{"compound": "PdGdSb2", "space_group": "P4/nmm, no. 129", "method": "PBEsol", "remark": "other calculations of this phase find no net moment", "total spin moment per formula unit [μB]": 6.93}
{"compound": "Cd3PdSr4", "space_group": "P4/mmm, no. 123", "method": "r2SCAN+rVV10", "total spin moment per formula unit [μB]": 0.00}
{"compound": "rutile platinum dioxide", "method": "r²SCAN", "total spin moment per formula unit [μB]": 0.00}
{"compound": "phosphine", "space_group": "R3m, no. 160", "method": "r2SCAN+D4", "total spin moment per formula unit [μB]": 0.00}
{"compound": "manganese distannide", "space_group": "P4/mmm, no. 123", "method": "r²SCAN", "remark": "not the ground state", "total spin moment per formula unit [μB]": 3.89}
{"compound": "HfCrO5", "space_group": "C2/m, no. 12", "method": "r2SCAN+rVV10", "total spin moment per formula unit [μB]": 0.00}
{"compound": "ScO(OH)·H2O", "space_group": "Pmn2_1, no. 31", "method": "r2SCAN+D4", "total spin moment per formula unit [μB]": 0.00}
{"compound": "CuFeBa4O6", "space_group": "C2/m, no. 12", "method": "HSE06", "remark": "another spin order may be lower", "total spin moment per formula unit [μB]": 3.0}
{"compound": "Pt4Li", "space_group": "P6_3/mmc, no. 194", "method": "r²SCAN", "total spin moment per formula unit [μB]": 0.00}
{"compound": "Pd9Fe2Cr", "space_group": "P4/mmm, no. 123", "method": "r²SCAN", "total spin moment per formula unit [μB]": 5.46}
{"compound": "YAgCs2Br4Cl2", "space_group": "I4/mmm, no. 139", "method": "r2SCAN+rVV10", "total spin moment per formula unit [μB]": 0.00}
{"compound": "Ni3PdMn2", "space_group": "P2/m, no. 10", "method": "r²SCAN", "remark": "another spin order may be lower", "total spin moment per formula unit [μB]": 9.58}
{"compound": "Mn3B4", "space_group": "Immm, no. 71", "method": "HSE06+D3", "total spin moment per formula unit [μB]": 8.02}
{"compound": "Ru7Al2", "space_group": "P-3m1", "method": "PBEsol", "remark": "another spin order may be lower", "total spin moment per formula unit [μB]": 1.52}
{"compound": "Ni2ZnO4", "space_group": "I4_1/a, no. 88", "method": "r²SCAN", "total spin moment per formula unit [μB]": 2.00}
{"compound": "Ag5Mn3", "space_group": "P2/m, no. 10", "method": "BEEF-vdW", "total spin moment per formula unit [μB]": 0.00}